Computed values

Task: estimate the r2SCAN result for K$_3$Sc$_3$SnS$_8$ (R$\bar{3}$m, #166).
Answer: electron effective mass in the ab plane 0.26 m0 and m$_e$*[001] 2.4 m0

Task: estimate the r2SCAN result for Ca$_2$Au$_3$Zn$_4$Ge (P$\bar{4}$m2, #115).
Answer: bare Drude plasma energy 5.12 eV, minimum principal-axis bare plasma energy ħω_p,min 2.84 eV, lowest bulk plasmon energy 11.15 eV, plasmonic quality factor −ε$_1$/ε$_2$ at 633 nm 0.79, absorptance averaged over the solar spectrum in the opaque limit 27 % and light transmittance τ$_v$ of a 10 nm layer 25 %